Formula & Space group & Theory & Result \\
\hline
CdBr$_2$ & P$\bar{4}$m2 & SevenNet-l3i5+D3(BJ) (machine-learned potential) & cell volume 100.6 Å³; number of atoms in the cell 3 \\
GaCo$_4$Sc$_5$ & P4/mmm & SevenNet-l3i5 (machine-learned potential) & unit cell volume 161.0 Å³; number of formula units Z 1 \\
AlBaGeH & P3m1 & DFT (PBEsol) & unit cell volume 82.60 Å³; number of atoms in the cell 4 \\
ordered In$_{0.5}$Al$_{0.5}$N & I$\bar{4}$2d & DFT (PBEsol) & unit cell volume 203.5 Å³; number of atoms in the cell 16 \\
PbNbNO2 & P4/mmm & CHGNet 0.3.0 (machine-learned potential) & volume of the conventional unit cell 69.22 Å³; number of atoms in the cell 5; volume per atom 13.84 Å³ \\
CsRbBa3IrTa3O13 & Amm2 & r²SCAN+rVV10 & cell volume V 1286 Å³; number of atoms in the cell 88; volume per atom 14.61 Å³ \\
KZrO3 & C2/m & DFT (PBEsol) & volume of the conventional unit cell (20 atoms) 285.9 Å³ \\
Nb$_5$Ta$_2$ & R$\bar{3}$m & r²SCAN+SOC & unit cell volume (hexagonal axes) 378.6 Å³; number of formula units Z 3; volume per atom 18.03 Å³ \\
Be5SiP2 & I-4m2 & r²SCAN+rVV10 & volume of the conventional unit cell 205.1 Å³; number of atoms in the cell 16 \\
NiAuCu2 & R3m & BLYP & cell volume V (hexagonal axes, Z = 3) 169.6 Å³ \\
Zn2Cr4SeS7 & R3m & r2SCAN meta-GGA & cell volume V (hexagonal axes) 765.2 Å³; number of formula units Z 3 \\
C$_{10}$H$_{12}$As$_2$O$_4$ & P$\bar{1}$ & r²SCAN+D3(BJ) & unit-cell volume 300.2 Å³; number of atoms in the cell 28 \\
Tl2Ag2HgZn3As4Se12 & P1 & r2SCAN meta-GGA & volume of the conventional unit cell (24 atoms) 688.1 Å³; volume per atom 28.67 Å³ \\
HfZrNb2Ge2 & I4mm & DFT (PBEsol) & unit cell volume 215.6 Å³; number of formula units Z 2 \\
cubic ZrMnF$_6$ & Fm$\bar{3}$m & r2SCAN meta-GGA & volume of the conventional unit cell 558.1 Å³; number of formula units Z 4 \\
Al$_2$Ga$_3$InSb$_6$ & Pmm2 & PET-OMAD-S (machine-learned potential) & unit-cell volume (Z = 1) 356.3 Å³; volume per atom 29.69 Å³ \\
Zn$_2$CuLaGe & Fmm2 & HSE06 hybrid DFT & cell volume 383.2 Å³; number of atoms in the cell 20; volume per atom 19.16 Å³ \\
Pd$_4$CeCa$_3$ & P4/mmm & MACE-MPA-0 (machine-learned potential) & unit cell volume (Z = 1) 178.9 Å³ \\
InLa$_2$Sr & Fm$\bar{3}$m & RPBE & unit cell volume 591.8 Å³; number of formula units Z 4 \\
CdHgSe2 & P3m1 & MACE-MPA-0 (machine-learned potential) & unit-cell volume 122.8 Å³; number of atoms in the cell 4 \\
hexagonal diamond Si & P6$_3$/mmc & GFN1-xTB (tight binding) & unit cell volume (4 atoms) 88.09 Å³; volume per atom 22.02 Å³ \\
TaHg$_4$Cl$_6$ & P$\bar{3}$1m & r²SCAN+rVV10 & unit cell volume (11 atoms) 273.6 Å³; volume per atom 24.87 Å³ \\
AlNi$_4$Si & Pmc2$_1$ & r2SCAN meta-GGA & unit-cell volume (Z = 2) 130.7 Å³; volume per atom 10.89 Å³ \\
hexagonal WO3 & P6/mmm & LAK & conventional cell volume (Z = 3) 182.6 Å³; volume per atom 15.21 Å³ \\
Al3PAs2 & P3m1 & DFT (PBE) & conventional cell volume 137.7 Å³; number of atoms in the cell 6; volume per atom 22.95 Å³ \\
EuBr$_2$·H$_2$O & Pnma & r2SCAN meta-GGA & unit cell volume 447.1 Å³; number of formula units Z 4 \\
Zn$_4$MgSrP$_4$ & C2/m & r2SCAN meta-GGA & unit-cell volume (20 atoms) 380.6 Å³ \\
NbV4MoC6 & P-6m2 & DFT (PBEsol) & cell volume V 116.0 Å³; number of atoms in the cell 12 \\
Y$_3$GeTe$_2$ & Immm & DFT (PBEsol) & unit cell volume (Z = 2) 324.6 Å³; volume per atom 27.05 Å³ \\
PtNi & P$\bar{6}$m2 & DFT (PBE) & unit cell volume 27.23 Å³; number of formula units Z 1 \\
AlLuO$_3$ & P2$_1$/m & optB88-vdW & volume of the conventional unit cell 133.5 Å³; number of atoms in the cell 10; volume per atom 13.35 Å³ \\
MgHfB$_2$O$_6$ & R$\bar{3}$ & r²SCAN+rVV10 & conventional cell volume (hexagonal axes) 291.3 Å³; number of formula units Z 3 \\